In3Ga2PAs4 (Imm2) was studied in LDA, where its cell volume equals 496.8 Å³ and its number of formula units Z equals 2. Al3V2TaB3 (Cmcm) was studied in PBE, where its cell volume equals 417.2 Å³ and its number of formula units Z equals 4. marcasite-type RuSb2 was studied in OFR2, where its cell volume (6 atoms) equals 126.9 Å³. LaSeCl (Pmmn) was studied in r²SCAN+D3(BJ), where its cell volume (Z = 2) equals 176.0 Å³ and its volume per atom equals 29.34 Å³. Fe2ZnF8 (P-4) was studied in r²SCAN+U, where its cell volume equals 142.9 Å³, its number of atoms in the cell equals 11 and its volume per atom equals 12.99 Å³. V3O2N2H (P-6m2) was studied in PBE, where its cell volume (8 atoms) equals 65.84 Å³. Cu10HfSr (Pmmm) was studied in r2SCAN, where its cell volume (Z = 1) equals 174.4 Å³. Within r²SCAN+U, ScFeCaO4 (P21/c) is found to have a cell volume of 626.6 Å³ and a number of atoms in the cell of 56. ZnCdSeTe (R3m) was studied in r2SCAN, where its cell volume (hexagonal axes) equals 344.3 Å³, its number of formula units Z equals 3 and its volume per atom equals 28.69 Å³. Within PBEsol, Zr2C (P42/mnm) is found to have a cell volume of 100.2 Å³ and a number of atoms in the cell of 6. LiZrNO (Pmmn) was studied in r2SCAN, where its cell volume equals 87.36 Å³ and its number of atoms in the cell equals 8. Within PBEsol, NiNbZrSi3 (Amm2) is found to have a cell volume (12 atoms) of 182.6 Å³ and a volume per atom of 15.21 Å³. Cu (I4/mmm) was studied in SevenNet-l3i5 (machine-learned potential), where its cell volume equals 23.71 Å³ and its number of atoms in the cell equals 2. AuScTe2 (R-3m) was studied in SG4, where its cell volume (hexagonal axes, Z = 3) equals 300.7 Å³ and its volume per atom equals 25.06 Å³. Within r²SCAN+U, V2MnMg3O6 (P2/m) is found to have a cell volume of 118.0 Å³, a number of formula units Z of 1 and a volume per atom of 9.830 Å³. InV3C2 (P63/mmc) was studied in r2SCAN, where its cell volume (Z = 2) equals 141.2 Å³. TiZrSr2O6 (Amm2) was studied in rigid-ion Morse (force field) (remark: doubtful), where its cell volume (20 atoms) equals 266.3 Å³. CuPdSb2 (P-3m1) was studied in AM05, where its cell volume equals 78.24 Å³ and its number of formula units Z equals 1. Within HSE12, Ag4CoFePd6 (I4/mmm) (remark: not the ground state) is found to have a cell volume of 374.0 Å³, a number of atoms in the cell of 24 and a volume per atom of 15.58 Å³. Ti7Ni6 (R-3m) was studied in r²SCAN+rVV10, where its cell volume (hexagonal axes) equals 520.5 Å³, its number of atoms in the cell equals 39 and its volume per atom equals 13.35 Å³. Within r²SCAN+rVV10, W2Mo2Se7Te (Cm) is found to have a cell volume of 511.7 Å³ and a number of formula units Z of 2. ZrSiO4 (I-4m2) was studied in MACE-MPA-0+D3(BJ) (machine-learned potential), where its cell volume equals 139.5 Å³, its number of atoms in the cell equals 12 and its volume per atom equals 11.62 Å³. PtSr2SO6 (I4/m) was studied in PBE, where its cell volume (Z = 2) equals 245.0 Å³. ZnHg2Cd2S5 (I-4m2) was studied in HSE06, where its cell volume equals 489.3 Å³, its number of atoms in the cell equals 20 and its volume per atom equals 24.47 Å³.